1. InCuS [R-3m]: DFT-r2SCAN (remark: doubtful: the k-mesh, or the interpolation on it, may be too coarse) density of states within about 0.4 eV of the Fermi level 0.374 states/eV per atom
2. iron orthosilicate (Fe2SiO4) [I-42d, #122]: r2SCAN+U density 4.11 g/cm³, energy above competing phases 30 meV/atom; vs measured: Fe2SiO4 (olivine, Pnma): density 4.4 g/cm³
3. C24H26N4O14 [P-1]: r2SCAN+rVV10 hole mass (at 18° from b) 39 m_e
4. Ni2FeF7 [P21, #4]: r2SCAN+U volume 11.7 Å³/atom
5. SrCa2Se3 [P-3m1, #164], Br incorporated on the Se sublattice (Br_Se), 1b (0, 0, 0.5): DFT-HSE06 transition level above valence band (+1/0) 2.92 eV, transition level below conduction band (+1/0) 0.05 eV
6. CaLaGa [Cmcm, #63]: DFT-r2SCAN magnetisation 0.013 T, spin polarisation at Fermi level 65 %
7. TiNb4Te2S6 [P-1, #2]: PBEsol+DMFT at 600 K with a fixed double counting, paramagnetic paramagnet's gap by DMFT 0.0 eV, mass enhancement by DMFT 1.80, electronic heat capacity coefficient γ by DMFT, per formula unit 33.8 mJ/(mol K²), largest instantaneous local moment along one axis by DMFT 1.71 μB, paramagnet's largest lasting local moment along one axis by DMFT 0.80 μB
8. CuMgVO4 [Cmcm, #63], hole carriers: r2SCAN + SOC (remark: The undoped crystal's own electrons and holes change the coefficient by 10 μV/K or more up to 10¹⁸ per cm³ at 900 K, and the second set's often at heavier doping and lower temperature too. Those values hang on the gap, and on giving electrons and holes the same relaxation time. r2SCAN usually makes a gap too narrow. HSE06 gives these bands a gap of 2.62 eV) Seebeck coefficient at 300 K (doping 1e+18 per cm³) 774 μV/K, Seebeck coefficient at 300 K (doping 1e+19 per cm³) 576 μV/K, Seebeck coefficient at 300 K (doping 1e+20 per cm³) 379 μV/K, Seebeck coefficient at 300 K (doping 1e+21 per cm³) 191 μV/K
9. GeSi3C3Sn [Cm]: SevenNet-0 (machine-learned potential) lowest optical phonon at the zone centre (negative if imaginary) 130.2 cm⁻¹
10. LuScC3N6 [R3, #146]: DD-RSH-CAM calculated smallest direct gap 5.834 eV, median energy of the optical transitions 9.354 eV
11. Ge2N2O [Imm2, #44], biaxial ε∥ = -1%, (100) plane: HSE06@PBE calculated smallest direct gap 4.618 eV
12. KNi2CoO6 [C2/m, #12]: r2SCAN+U energy of formation -1.16 eV/atom
13. CeIr2Sn2 [P4/nmm, #129]: DFT-r2SCAN net moment 0.20 μB/atom
14. Ti2S3 [R-3], +3% uniaxial strain along [11-20]: DFT-PBEsol volume 17.2 Å³/atom
15. Cr2MoCu12 [I4/m]: DFT (LDA) net moment 0.47 μB/atom
16. K2HgSe2 [C2/m, #12]: optPBE-vdW mean electron mass 0.36 m_e
17. SrZn2Al [Pnma, #62]: DFT-r2SCAN mean Bader charge (Sr) 1.33 e, mean Bader charge (Zn) -0.77 e, mean Bader charge (Al) 0.21 e
18. Mn3Fe [P21/m, #11]: DFT-r2SCAN energy of formation 0.07 eV/atom
19. SrFe(SeO4)2 [P-1, #2]: r2SCAN+U magnetisation 0.30 T
20. tetragonal AgGaTe2(101)/tetragonal AlInP2(100) [zincblende (110)] heterostructure: r2SCAN+rVV10 with HSE06 band edges valence offset (film less substrate) 0.779 eV, conduction offset (film less substrate) -0.349 eV
21. La2Mg5Ag5 [Pmmm, #47]: DFT-r2SCAN energy of formation -0.24 eV/atom
22. Ru2ZnGe [Fm-3m]: DFT-r2SCAN energy of formation -0.15 eV/atom
23. CdHgZn4S2Te4 [C222, #21]: DD-r2SCANH calculated band gap 1.59 eV
24. amorphous Al60Ca26Ba8Si6 oxide: DFT-r2SCAN (remark: a learned potential made the glass) static dielectric constant 9.798
25. TaAl [Cmcm, #63]: DFT-r2SCAN unscreened plasma energy of free electrons 4.81 eV, least unscreened plasma energy over polarisations 4.41 eV, lowest plasmon 19.25 eV, sunlight absorbed by an opaque piece 44 %, daylight through a 10 nm film 22 %, width of hyperbolic range 0.00 eV
26. Cu2ZnSnSeSTe2 [Cm, #8]: DFT-HSE06 volume 25.2 Å³/atom
27. Cs2CaCu3F12 [R-3m, #166]: DFT-r2SCAN plasma frequency 1.23 eV, rms Fermi velocity 1.88 ×10⁵ m/s, resistivity times mean free path 79.4 ×10⁻¹⁶ Ω m², lowest plasma frequency 0.05 eV, highest plasma frequency 1.51 eV, resistivity times mean free path along best axis 53.0 ×10⁻¹⁶ Ω m²
28. BaCa2S3 [P-3m1, #164]: r2SCAN + SOC valence split off energy 0.11 eV, valence spin splitting 0.00 meV, valence spin splitting coefficient α 0.00 eV Å, conduction spin splitting 0.00 meV, conduction spin splitting coefficient α 0.00 eV Å
29. SrPd2As2 [P4/mmm, #123]: DFT-r2SCAN states at the Fermi level per eV per atom of its element (Sr 4d) 0.17, states at the Fermi level per eV per atom of its element (Pd 4d) 0.20, states at the Fermi level per eV per atom of its element (As 4s) 0.052, states at the Fermi level per eV per atom of its element (As 4p) 0.27
30. ZnHfPtPd [F-43m, #216]: TM density of states within about 0.2 eV of the Fermi level 0.511 states/eV per atom, mean Fermi velocity 5.698 10⁵ m/s
31. K4U3S10 [I4mm]: r2SCAN+rVV10 nearest neighbours (U–S) 2.41 Å, nearest neighbours (K–S) 3.08 Å
32. ScSbGa2O6 [Pcc2, #27]: DFT-r2SCAN volume 12.7 Å³/atom